| Formula | Symmetry | Method | Remark | Result |
|---|---|---|---|---|
| hexagonal TiBiSe₂ | P6̄m2 | TM | - | unit cell volume (Z = 1) 95.45 Å³; volume per atom 23.86 Å³ |
| orthorhombic LiNbS₃ | Amm2 | GGA-PBEsol | - | unit cell volume 226.4 Å³; number of formula units Z 2 |
| η-AuSn4 | Ccce | r²SCAN | - | volume of the conventional unit cell 510.7 Å³; number of formula units Z 4; volume per atom 25.54 Å³ |
| tetragonal BaFe₂SbAs | I4mm | HSE | doubtful: a missing or small moment may come from starting with too little spin, or none | unit-cell volume (Z = 2) 208.9 Å³ |
| trigonal PdAuCuSn₂ | P3m1 | r²SCAN | - | volume of the conventional unit cell 190.3 Å³; number of formula units Z 2 |
| Ti2Pt2GeSi | R3m | PET-OMat-S (machine-learned potential) | - | cell volume V (hexagonal axes) 314.7 Å³; number of atoms in the cell 18 |
| hexagonal K₃Bi | P6₃/mmc | revPBE | - | unit cell volume (Z = 2) 386.1 Å³; volume per atom 48.26 Å³ |
| hexagonal CaPt₅ | P6/mmm | r²SCAN | - | unit cell volume (Z = 1) 108.8 Å³ |